First-principles data

| formula | symmetry | functional | unit-cell volume [Å³] | number of atoms in the cell |
|---|---|---|---|---|
| Ag1 Bi2 Pt1 | P-3m1 | r2SCAN+rVV10 | 96.46 | 4 |